Simulation summary

Compound & Symmetry & Method & Extinction coefficient κ of the film at a wavelength of 248 nm & Refractive index n of the film at 248 nm \\
\hline
AgInTe2 (silver indium telluride) & #122 & r2SCAN+rVV10 with the gap of HSE06, with independent particles & 2.06 & 2.75 \\
rhombohedral PbNb2O6 & R3m & r2SCAN+rVV10 with the gap of HSE06, with independent particles & 0.74 & 3.45 \\